Computed values

crystal, space group, functional, "unit cell volume (hexagonal axes, Z = 3) [Å³]"
RbIrS2, R-3m, PET-OMAD-S (machine-learned potential), 246.2